Calculated properties

## Pd2Sn4Sb (space group R-3m, #166)
DFT-r2SCAN results
DOS within ~0.4 eV of EF: 0.452 states/eV per atom

## Sc2Te3 (space group P-1)
r2SCAN shifted to the HSE06 gap + SOC results
refractive index at 589 nm approximately along c*: 3.83
real part of the refractive index at 589 nm with the electric field 39° off the a axis: 4.27
refractive index n at 9° from [010] (λ = 589 nm): 4.33

## PtCu3Al (space group Imm2, #44), +3.38% shear, axes [001] and [100]
WC results
DOS within ~0.2 eV of EF: 0.308 states/eV per atom

## 3R-TaSe2 (space group R3m), at 4 GPa
r2SCAN+D3(BJ) results
volume change: -7.154 %

## MgTe6O13(12-32) (space group R-3, #148)
DFT-r2SCAN results
surface energy γ: 0.4 J/m^2

## Zn3Al2Sn3N8 (space group P-4, #81), neutral interstitial Al, 32-site supercell, all Δμ = 0 relative to the elemental phases
DFT (LDA) results
remark: doubtful: it includes the strain energy of another functional's geometry
E_f: 2.6 eV

## KNbO3–Ag0.5Na0.5TaO3 heterointerface grown on KNbO3(001)
a dielectric-dependent hybrid + SOC results
VBM of KNbO3 relative to Ag0.5Na0.5TaO3: -0.250 eV
theoretical Eg(KNbO3): 2.889 eV
theoretical Eg(Na0.5Ag0.5TaO3): 3.522 eV

## Cu3In2(PO4)4 (space group P21/c)
DFT-r2SCAN results
average Cu vibrational frequency ωav: 197 1/cm
average In vibrational frequency ωav: 169 1/cm
average P vibrational frequency ωav: 634 1/cm
average O vibrational frequency ωav: 516 1/cm

## Ni2CuIn (space group Pmmn, #59)
DFT-r2SCAN results
interband contribution to ε2 at 3 eV: 9.7
interband contribution to ε2 at 5 eV: 7.8

## Rb3PbNp2O9 (space group P-3m1, #164)
DFT-r2SCAN results
energy offset ΔE to the next same-spin valence band: 0.51 eV

## Ni2CrSnO6 (space group R3, #146)
r2SCAN+U results
nickel 3d density of states at the Fermi energy per eV per nickel atom: 0.30
chromium 3d density of states at the Fermi energy per eV per chromium atom: 0.75
tin 5s density of states at the Fermi energy per eV per tin atom: 0.009
tin 5p density of states at the Fermi energy per eV per tin atom: 0.019
oxygen 2p density of states at the Fermi energy per eV per oxygen atom: 0.33

## Ba4MnCuSi6 (space group Fmm2)
DFT (LDA) results
remark: not the ground state
DOS within ~0.4 eV of EF: 0.584 states/eV per atom
DOS spin polarization near EF: -22.05 %
maximum site-projected spin moment: 3.133 μB